Computed values

Te (space group R3̄) by r2SCAN+SOC (remark: The undoped crystal's own electrons and holes change the coefficient by 10 μV/K or more up to 10¹⁸ per cm³ at 600 K and up to 10²⁰ at 900 K, and the second set's often at heavier doping and lower temperature too. Those values hang on the gap, and on giving electrons and holes the same relaxation time. r2SCAN usually makes a gap too narrow. HSE06 gives these bands a gap of 0.77 eV) → intrinsic a-axis thermopower at 300 K -15 μV K⁻¹, intrinsic a-axis thermopower at 600 K 44 μV K⁻¹, intrinsic a-axis thermopower at 900 K 56 μV K⁻¹, Seebeck coefficient S_c of the undoped material at 300 K -9 μV K⁻¹, Seebeck coefficient S_c of the undoped material at 600 K -39 μV K⁻¹, Seebeck coefficient S_c of the undoped material at 900 K -46 μV K⁻¹
Ag2HgSI2 (space group Cmc21) by r2SCAN+SOC → intrinsic a-axis thermopower at 900 K -735 μV K⁻¹, undoped b-axis Seebeck coefficient at 900 K -721 μV K⁻¹, Seebeck coefficient S_c of the undoped material at 900 K -795 μV K⁻¹
MgCdGe2As4 (space group I-4) by r2SCAN+SOC (remark: The undoped crystal's own electrons and holes change the coefficient by 10 μV/K or more up to 10¹⁸ per cm³ at 900 K, and the second set's often at heavier doping and lower temperature too. Those values hang on the gap, and on giving electrons and holes the same relaxation time. r2SCAN usually makes a gap too narrow. HSE06 gives these bands a gap of 1.10 eV) → intrinsic a-axis thermopower at 600 K -450 μV K⁻¹, intrinsic a-axis thermopower at 900 K -300 μV K⁻¹, Seebeck coefficient S_c of the undoped material at 600 K -398 μV K⁻¹, Seebeck coefficient S_c of the undoped material at 900 K -263 μV K⁻¹
zinc tin oxide (ZnSn₂O₅) (space group Cmcm) by r2SCAN+SOC → intrinsic a-axis thermopower at 900 K -922 μV K⁻¹, undoped b-axis Seebeck coefficient at 900 K -882 μV K⁻¹, Seebeck coefficient S_c of the undoped material at 900 K -194 μV K⁻¹
LaAsTe (space group Pnma) by HSE06+SOC → intrinsic Seebeck coefficient at 300 K -135 μV K⁻¹, intrinsic Seebeck coefficient at 600 K -50 μV K⁻¹, intrinsic Seebeck coefficient at 900 K -19 μV K⁻¹
gallium selenide (GaSe₂) (space group P1̄) by HSE06+SOC → intrinsic Seebeck coefficient at 900 K -602 μV K⁻¹
Cu₂InBSe₄ (space group I4̄) by r2SCAN+SOC (remark: The undoped crystal's own electrons and holes change the coefficient by 10 μV/K or more up to 10¹⁸ per cm³ at 900 K, and the second set's often at heavier doping and lower temperature too. Those values hang on the gap, and on giving electrons and holes the same relaxation time. r2SCAN usually makes a gap too narrow. HSE06 gives these bands a gap of 1.63 eV) → intrinsic a-axis thermopower at 600 K -594 μV K⁻¹, intrinsic a-axis thermopower at 900 K -395 μV K⁻¹, Seebeck coefficient S_c of the undoped material at 600 K -523 μV K⁻¹, Seebeck coefficient S_c of the undoped material at 900 K -348 μV K⁻¹
lanthanum phosphide (LaP₅) (space group P2₁/m) by HSE06+SOC → undoped Seebeck coefficient along the third-best conducting direction at 300 K -524 μV K⁻¹, undoped Seebeck coefficient along the third-best conducting direction at 600 K -370 μV K⁻¹, undoped Seebeck coefficient along the third-best conducting direction at 900 K -290 μV K⁻¹
lithium molybdenum sulfide (LiMoS₂) (space group P1̄) by HSE06+SOC → Seebeck coefficient along the maximum-conductivity direction at zero doping and T = 900 K -376 μV K⁻¹, intrinsic Seebeck coefficient along the second most conductive axis at 900 K -594 μV K⁻¹, undoped Seebeck coefficient along the third-best conducting direction at 900 K -479 μV K⁻¹
BaSi₂P₂ (space group P4₂mc) by HSE06+SOC → intrinsic a-axis thermopower at 900 K -42 μV K⁻¹, Seebeck coefficient S_c of the undoped material at 900 K 446 μV K⁻¹
ordered Cd₀.₅Zn₀.₅Te₀.₂₅Se₀.₇₅ (space group C2) by r2SCAN+SOC → Seebeck coefficient along the maximum-conductivity direction at zero doping and T = 600 K -657 μV K⁻¹, Seebeck coefficient along the maximum-conductivity direction at zero doping and T = 900 K -447 μV K⁻¹, intrinsic Seebeck coefficient along the second most conductive axis at 600 K -725 μV K⁻¹, intrinsic Seebeck coefficient along the second most conductive axis at 900 K -476 μV K⁻¹, undoped Seebeck coefficient along the third-best conducting direction at 600 K -785 μV K⁻¹, undoped Seebeck coefficient along the third-best conducting direction at 900 K -506 μV K⁻¹
barium boride (BaB₆) (space group Pm3̄m) by HSE06+SOC → intrinsic Seebeck coefficient at 300 K -57 μV K⁻¹, intrinsic Seebeck coefficient at 600 K -43 μV K⁻¹, intrinsic Seebeck coefficient at 900 K -48 μV K⁻¹
Bi2TeS2 (space group R3m) by r2SCAN+SOC (remark: The undoped crystal's own electrons and holes change the coefficient by 10 μV/K or more up to 10¹⁸ per cm³ at 300 K, up to 10¹⁹ at 600 K and up to 10²⁰ at 900 K, and the second set's often at heavier doping and lower temperature too. Those values, of which some even have their sign reversed, hang on the gap, and on giving electrons and holes the same relaxation time. r2SCAN usually makes a gap too narrow. HSE06 gives these bands a gap of 0.31 eV) → intrinsic Seebeck coefficient at 300 K -143 μV K⁻¹, intrinsic Seebeck coefficient at 600 K -77 μV K⁻¹, intrinsic Seebeck coefficient at 900 K -51 μV K⁻¹
Ag2In2SeS3 (space group C2) by r2SCAN+SOC (remark: The undoped crystal's own electrons and holes change the coefficient by 10 μV/K or more up to 10¹⁹ per cm³ at 900 K, and the second set's often at heavier doping and lower temperature too. Those values hang on the gap, and on giving electrons and holes the same relaxation time. r2SCAN usually makes a gap too narrow. HSE06 gives these bands a gap of 1.36 eV) → Seebeck coefficient along the maximum-conductivity direction at zero doping and T = 600 K -421 μV K⁻¹, Seebeck coefficient along the maximum-conductivity direction at zero doping and T = 900 K -306 μV K⁻¹, intrinsic Seebeck coefficient along the second most conductive axis at 600 K -481 μV K⁻¹, intrinsic Seebeck coefficient along the second most conductive axis at 900 K -324 μV K⁻¹, undoped Seebeck coefficient along the third-best conducting direction at 600 K -490 μV K⁻¹, undoped Seebeck coefficient along the third-best conducting direction at 900 K -326 μV K⁻¹
anti-Ruddlesden–Popper Ca₄As₂O (space group I4/mmm) by HSE06+SOC → intrinsic Seebeck coefficient at 900 K -405 μV K⁻¹
calcium beryllium phosphide (CaBe₂P₂) (space group P3̄m1) by r2SCAN+SOC (remark: The undoped crystal's own electrons and holes change the coefficient by 10 μV/K or more up to 10¹⁸ per cm³ at 900 K, and the second set's often at heavier doping and lower temperature too. Those values hang on the gap, and on giving electrons and holes the same relaxation time. r2SCAN usually makes a gap too narrow. HSE06 gives these bands a gap of 1.36 eV) → intrinsic a-axis thermopower at 600 K -109 μV K⁻¹, intrinsic a-axis thermopower at 900 K -100 μV K⁻¹, Seebeck coefficient S_c of the undoped material at 600 K 758 μV K⁻¹, Seebeck coefficient S_c of the undoped material at 900 K 543 μV K⁻¹
tin sulfide (SnS₂) (space group R3̄m) by r2SCAN+SOC → intrinsic Seebeck coefficient at 900 K -447 μV K⁻¹
calcium gold tin selenide (CaAu₂SnSe₄) (space group I222) by r2SCAN+SOC → intrinsic a-axis thermopower at 600 K -886 μV K⁻¹, intrinsic a-axis thermopower at 900 K -503 μV K⁻¹, undoped b-axis Seebeck coefficient at 900 K 164 μV K⁻¹, Seebeck coefficient S_c of the undoped material at 600 K 403 μV K⁻¹, Seebeck coefficient S_c of the undoped material at 900 K 330 μV K⁻¹
ordered In₀.₅Al₀.₅O (space group R3̄m) by HSE06+SOC → intrinsic a-axis thermopower at 300 K 217 μV K⁻¹, intrinsic a-axis thermopower at 600 K 146 μV K⁻¹, intrinsic a-axis thermopower at 900 K 103 μV K⁻¹, Seebeck coefficient S_c of the undoped material at 300 K -763 μV K⁻¹, Seebeck coefficient S_c of the undoped material at 600 K -533 μV K⁻¹, Seebeck coefficient S_c of the undoped material at 900 K -443 μV K⁻¹
orthorhombic antiperovskite Ca₃SiO (space group Pnma) by HSE06+SOC → intrinsic Seebeck coefficient at 600 K 43 μV K⁻¹, intrinsic Seebeck coefficient at 900 K 57 μV K⁻¹
lead tin telluride (PbSnTe₂) (space group P4/mmm) by HSE06+SOC → intrinsic Seebeck coefficient at 300 K 4 μV K⁻¹, intrinsic Seebeck coefficient at 600 K 5 μV K⁻¹, intrinsic Seebeck coefficient at 900 K 23 μV K⁻¹
TbSF (space group P4/nmm) by r2SCAN+SOC → intrinsic Seebeck coefficient at 900 K -435 μV K⁻¹
defect chalcopyrite HgGa₂Te₄ (space group I4̄) by r2SCAN+SOC (remark: The undoped crystal's own electrons and holes change the coefficient by 10 μV/K or more up to 10¹⁸ per cm³ at 900 K, and the second set's often at heavier doping and lower temperature too. Those values hang on the gap, and on giving electrons and holes the same relaxation time. r2SCAN usually makes a gap too narrow. HSE06 gives these bands a gap of 1.25 eV) → intrinsic Seebeck coefficient at 600 K -396 μV K⁻¹, intrinsic Seebeck coefficient at 900 K -296 μV K⁻¹
zinc-blende CdSe (space group F-43m) by r2SCAN+SOC (remark: The undoped crystal's own electrons and holes change the coefficient by 10 μV/K or more up to 10¹⁸ per cm³ at 900 K, and the second set's often at heavier doping and lower temperature too. Those values hang on the gap, and on giving electrons and holes the same relaxation time. r2SCAN usually makes a gap too narrow. HSE06 gives these bands a gap of 1.39 eV) → intrinsic Seebeck coefficient at 600 K -606 μV K⁻¹, intrinsic Seebeck coefficient at 900 K -397 μV K⁻¹